Compound & Space group & Theory & Remark & Result \\
\hline
Sn$_{3}$Sc$_{5}$ & P6$_{3}$/mcm & MACE-MPA-0 (machine-learned potential) & - & volume of the unit cell (16 atoms) 378.3 Å³ \\
WZnAl2 & Fmmm & PET-OMat-S (machine-learned potential) & - & volume of the conventional unit cell (16 atoms) 239.0 Å³ \\
MoSSe & P3m1 & GFN1-xTB (tight binding) & doubtful: it relaxed to a cell whose proportions differ from the given one's by over 8% & volume of the conventional unit cell (12 atoms) 228.0 Å³; volume per atom 19.00 Å³ \\
Mg$_{4}$PbP$_{2}$Bi$_{2}$ & P4/mmm & DFT (PBEsol) & - & volume of the unit cell 244.6 Å³; number of atoms in the cell 9; volume per atom 27.18 Å³ \\
ScCuMg$_{2}$S$_{4}$ & Amm2 & hybrid DFT (HSE06) & - & unit cell volume 354.2 Å³; number of atoms in the cell 16 \\
Ta$_{2}$Ba$_{3}$RaO$_{9}$ & P$\bar{3}$m1 & DFT (r2SCAN) & - & volume of the unit cell (Z = 1) 260.6 Å³ \\
Ba2SrIn4O9 & R32 & PBEsol+D3 & - & unit cell volume (hexagonal axes, 48 atoms) 730.1 Å³; volume per atom 15.21 Å³ \\
GdBa$_{2}$CsSe$_{4}$ & Cmcm & r2SCAN+rVV10 & - & volume of the conventional unit cell (Z = 4) 1148 Å³ \\
Al$_{3}$GaAs$_{4}$ & P2/m & r2SCAN+rVV10 & - & cell volume 145.8 Å³; number of formula units Z 1 \\
Sn$_{2}$TiZr$_{2}$Se$_{10}$ & C2/m & r2SCAN+D3(BJ) & - & unit cell volume 758.3 Å³; number of formula units Z 2 \\
VZrCr$_{2}$O$_{6}$ & R3 & DFT (r2SCAN) & - & volume of the unit cell (hexagonal axes, 30 atoms) 319.2 Å³ \\
GaZr$_{3}$C$_{2}$ & P6$_{3}$/mmc & DFT (r2SCAN) & - & cell volume (Z = 2) 188.8 Å³ \\
TiWO5 & Pmc21 & DFT (PBEsol) & - & unit cell volume 222.3 Å³; number of atoms in the cell 14 \\
Al$_{4}$Ce & I4/mmm & RPBE & - & cell volume V 209.8 Å³; number of atoms in the cell 10; volume per atom 20.98 Å³ \\
SnCoO$_{3}$ & R$\bar{3}$ & rigid-ion Morse (force field) & - & cell volume V (hexagonal axes) 344.7 Å³; number of atoms in the cell 30 \\
rock-salt ZnTe & Fm$\bar{3}$m & PBE+D3(BJ) & - & unit cell volume 182.7 Å³; number of atoms in the cell 8 \\
K$_{4}$H$_{2}$ClBr & P2/m & SevenNet-0 (machine-learned potential) & - & volume of the unit cell (8 atoms) 234.0 Å³; volume per atom 29.25 Å³ \\
CoMnB & Ima2 & DFT (r2SCAN) & - & volume of the conventional unit cell 110.9 Å³; number of atoms in the cell 12; volume per atom 9.240 Å³ \\
Ba2GdUO6 & Fm-3m & DFT (r2SCAN) & - & conventional cell volume 682.8 Å³; number of atoms in the cell 40 \\
ordered W$_{0.5}$Mo$_{0.5}$Se$_{2}$ & P$\bar{6}$m2 & SevenNet-l3i5+D3(BJ) (machine-learned potential) & - & unit cell volume 120.1 Å³; number of atoms in the cell 6 \\
epsilon-InAu$_{3}$ & - & SevenNet-0 (machine-learned potential) & doubtful: it relaxed to a cell whose proportions differ from the given one's by over 8% & conventional cell volume 153.0 Å³; number of atoms in the cell 8 \\
Pd3Ag2Bi & Cmmm & PET-OMat-S (machine-learned potential) & - & volume of the unit cell 214.0 Å³; number of atoms in the cell 12 \\
AlPt$_{5}$Ge & P4/mmm & DFT (r2SCAN) & - & volume of the conventional unit cell 108.8 Å³; number of atoms in the cell 7 \\
L12 ScAl3 & Pm-3m & DFT-LDA & - & unit cell volume 65.66 Å³; number of formula units Z 1 \\